First-principles data

When Te on Zn's site in Zn4TeSe3 (P-43m) is calculated with DD-RSH-CAM, the transition level above valence band (-1/-2) is 2.13 eV and the transition level below conduction band (-1/-2) is 0.48 eV. We ran HSE06 on the (001) surface of lanthanum cobaltite (Pnma) (5.4 Å film) (remark: doubtful: it includes the strain energy of another functional's geometry) and found that its surface energy is 1.38 J/m2. We ran r²SCAN+rVV10 on LuBO3 (Cmcm) and found that its density is 7.49 g/cm³ and its cohesive energy is 7.27 eV/atom. When LuBO3 (phase not stated) is measured, the density is 6.9 g/cm³. We ran r²SCAN on TmScO2Te (P21/m) and found that its field gradient Vzz (Sc) is 3.74 ×10²¹ V/m², its field gradient's asymmetry (Sc) is 0.75, its quadrupole coupling size (Sc) is 19.9 MHz, its highest NQR line (Sc) is 4.01 MHz, its field gradient Vzz (Te) is -4.72 ×10²¹ V/m² and its field gradient's asymmetry (Te) is 0.45. When MgPd14Al (P4/mmm) is calculated with r²SCAN, the colour CIELAB (L*) is 85, the colour CIELAB (a*) is 1, the colour CIELAB (b*) is 4 and the colour CIELAB (C*) is 4. When Al8Cu4Pr (I4/mmm) is calculated with r²SCAN, the electron phonon coupling lambda is 0.25, the three lowest branches share of lambda is 19 %, the superconducting temperature without 4f moments is 0.00 K, the superconducting temperature anisotropic without 4f moments is 0.00 K, the Sommerfeld coefficient with phonon enhancement is 9.1 mJ/(K² mol of formula units) and the states of both spins at Fermi level is 0.24 per eV per atom. When F12TcTl2Zn3 (R-3m) is calculated with r²SCAN, the effective density of valence states at 300 K is 2.1e+21 per cm³, the distance to the next valence band of its spin is 0.00 eV and the distance to the valence top of the other spin is 0.04 eV. We ran PET-MAD-S 1.6+D3(BJ) (machine-learned potential) on Cd4ZnSTe4 (R3m) (remark: without LO-TO splitting) and found that its top optical phonon is 274 cm-1. When Al3P2As (I-4m2) is calculated with GFN1-xTB (tight binding), the lowest optical phonon at the zone centre (negative if imaginary) is 82.01 cm⁻¹. We ran r²SCAN+U+rVV10 on CsMo3I3Cl4 (P-31c) and found that its field gradient Vzz (Mo) is -10.4 ×10²¹ V/m², its field gradient's asymmetry (Mo) is 0.11, its quadrupole coupling size (Mo) is 5.52 MHz, its highest NQR line (Mo) is 1.65 MHz, its field gradient Vzz (I) is 32.5 ×10²¹ V/m² and its field gradient's asymmetry (I) is 0.22. We ran r²SCAN on Cu3O6Pt (R3) and found that its elastic constant (C15) is 18.6 GPa. When the (103) surface of C3Nb2Ti (Immm) is calculated with r²SCAN, the work function is 3.63 eV. When CdS4Sb2 (C2/m) is calculated with r²SCAN+rVV10, the mean Bader charge (Cd) is 1.01 e, the mean Bader charge (Sb) is 1.27 e and the mean Bader charge (S) is -0.89 e. We ran r²SCAN on the (010) surface of LaGeS3 (P21/c) (ending in half a plane of S over half a plane of S, La, Ge, S, S, Ge, La and 2 S) and found that its surface energy is 0.49 J/m2. When MgMnTe2 (I-42d) is calculated with r²SCAN, the net moment is 0.00 μB/atom. We ran Boltzmann equation in r²SCAN+U, with Pt's mass set to 106.4 on CuO2Pt (Pmna) (temperature: 300, mass of: Pt, mass: 106.4) (remark: without scattering by spins) and found that its lattice thermal conductivity along b at 300 K by the Boltzmann equation in r2SCAN+U, with one element's mass changed is 43.91 W/(m K) and its lattice thermal conductivity along c at 300 K by the Boltzmann equation in r2SCAN+U, with one element's mass changed is 51.28 W/(m K). We ran r²SCAN on Ca2Pd7ZnP3 (I-4m2) and found that its quadrupole coupling size (Zn) is 0.760 MHz and its highest NQR line (Zn) is 0.228 MHz. We ran r²SCAN on thallium niobate (R3m) and found that its volume is 13.9 Å³/atom. When Ca3LaY2Se2S3I2 (R3m) is calculated with r²SCAN+rVV10, the energy of formation is -2.18 eV/atom. We ran r²SCAN+rVV10 on InSe3Y (R3m) and found that its elastic constant (C11) is 76.3 GPa, its elastic constant (C12) is 30.9 GPa, its elastic constant (C13) is 19.4 GPa, its elastic constant (C33) is 49.3 GPa, its elastic constant (C44) is 10.9 GPa and its elastic constant (C14) is 0.2 GPa. We ran r²SCAN on Al4Cu3PdY2 (P-4m2) and found that its volume is 17.4 Å³/atom. When Hf3ZrAl2 (P-3m1) is calculated with MACE-MPA-0 (machine-learned potential), the bulk modulus is 118 GPa. We ran r²SCAN on AmNO2Ta (Ama2) and found that its largest spin moment within a sphere is 6.09 μB, its mean spin splitting in the top 1 eV of filled states is 0.009 eV, its mean spin splitting in the bottom 1 eV of empty states is 0.023 eV, its largest spin polarisation of a current is 16 % and its best other order less best altermagnet is 7.4 meV per magnetic atom. We ran r²SCAN+rVV10 on Rb2LiPbBr5 (Cmc21) and found that its energy above hull is 8 meV/atom, its cohesive energy is 3.16 eV/atom, its density is 4.36 g/cm³ and its formation energy with spin-orbit coupling is -1.598 eV/atom.